First-principles data

Ag2GaAsSe4 (I-4) by PBEsol+D3 -> volume of the conventional unit cell (16 atoms) 414.4 Å³, volume per atom 25.90 Å³
RbCs₃H₄ (Pm3̄m, cubic) by r2SCAN meta-GGA -> volume of the conventional unit cell 250.6 Å³, number of formula units Z 1
α-Ti (P6₃/mmc, hexagonal) by r2SCAN meta-GGA -> volume of the conventional unit cell (2 atoms) 34.61 Å³
cubic InN by PET-MAD-S 1.6 (machine-learned potential) -> volume of the conventional unit cell (Z = 4) 124.7 Å³
Bi₂AlNd (Pm, monoclinic) by r²SCAN+rVV10 -> volume of the conventional unit cell (Z = 20) 2389 Å³, volume per atom 29.86 Å³
MgLi₃Si₄ (C2, monoclinic) by r2SCAN meta-GGA -> volume of the conventional unit cell (32 atoms) 512.0 Å³
AlFeSm₃S₇ (P6₃, hexagonal) by r2SCAN meta-GGA -> volume of the conventional unit cell (24 atoms) 512.2 Å³, volume per atom 21.34 Å³
Al₃InAsP₃ (Amm2, orthorhombic) by r2SCAN meta-GGA -> volume of the conventional unit cell 357.1 Å³, number of atoms in the cell 16
GaInZnTe₄ (I4̄, tetragonal) by WC -> volume of the conventional unit cell (14 atoms) 435.3 Å³
WCu2Pt (P4/mmm) by DFT (PBE) -> volume of the conventional unit cell 56.35 Å³, number of atoms in the cell 4
Hf2B3 (Cmcm) by r2SCAN meta-GGA -> volume of the conventional unit cell (Z = 4) 221.6 Å³, volume per atom 11.08 Å³
Ga₇CuPr₂ (P4mm, tetragonal) by r2SCAN meta-GGA -> volume of the conventional unit cell 192.8 Å³, number of atoms in the cell 10, volume per atom 19.28 Å³
AgRbSiCl₆ (P312, trigonal) by DFT (PBEsol) -> volume of the conventional unit cell 258.3 Å³, number of formula units Z 1
NiIrHf (Cmcm, orthorhombic) by HISS -> volume of the conventional unit cell (12 atoms) 185.6 Å³, volume per atom 15.47 Å³
Li4NaF5 (R-3m) by DFT (PBE) -> volume of the conventional unit cell (hexagonal axes) 277.0 Å³, number of formula units Z 3
Sn₄Cu₅ (P1, triclinic) by r2SCAN meta-GGA -> volume of the conventional unit cell (27 atoms) 475.5 Å³, volume per atom 17.61 Å³
Al₂GaP₃ (P3m1, trigonal) by DFT (PBE) -> volume of the conventional unit cell 125.6 Å³, number of formula units Z 1
Ga₃Ti₂B (Imm2, orthorhombic) by DFT (PBEsol) -> volume of the conventional unit cell 165.8 Å³, number of atoms in the cell 12
breithauptite (NiSb) (P63/mmc) by PET-OMat-S (machine-learned potential) -> volume of the conventional unit cell 69.93 Å³, number of atoms in the cell 4, volume per atom 17.48 Å³
InSb (P4₂/mnm, tetragonal) by MACE-MPA-0 (machine-learned potential) -> volume of the conventional unit cell (Z = 4) 307.3 Å³
B₅P₂As₂Sb (I4̄m2, tetragonal) by DFT (PBEsol) -> volume of the conventional unit cell (Z = 2) 271.0 Å³
CuBiO₂ (C2/m, monoclinic) by DFT (PBEsol) -> volume of the conventional unit cell 136.8 Å³, number of formula units Z 2
BiO(IO3) (Pca21) by PBE0 -> volume of the conventional unit cell 365.3 Å³, number of atoms in the cell 24
HgBr (I4/mmm, tetragonal) by rev-vdW-DF2 -> volume of the conventional unit cell (8 atoms) 247.5 Å³
AlSi₂P (R3m, rhombohedral) by DFT (PBEsol) -> volume of the conventional unit cell (hexagonal axes) 244.7 Å³, number of formula units Z 3
Ge₅Si (Imm2, orthorhombic) by PET-MAD-S 1.6 (machine-learned potential) -> volume of the conventional unit cell 268.8 Å³, number of formula units Z 2, volume per atom 22.40 Å³
stannite-type CdCu₂SiTe₄ by r²SCAN+rVV10 -> volume of the conventional unit cell 440.8 Å³, number of atoms in the cell 16
Co₆FeNi (Cmmm, orthorhombic) by MEAM (force field) -> volume of the conventional unit cell (16 atoms) 178.5 Å³
Cs3KLi2(PO4)2 (P1) by r2SCAN meta-GGA -> volume of the conventional unit cell 255.2 Å³, number of formula units Z 1
TaBaO₃F (Cmc2₁, orthorhombic) by r2SCAN meta-GGA -> volume of the conventional unit cell (24 atoms) 362.2 Å³
cristobalite-type GaPO₄ (C222₁, orthorhombic) by DFT (PBE) -> volume of the conventional unit cell (24 atoms) 356.5 Å³
Zn₂AgPd (Fm3̄m, cubic) by HSE06 hybrid DFT -> volume of the conventional unit cell 240.4 Å³, number of atoms in the cell 16, volume per atom 15.02 Å³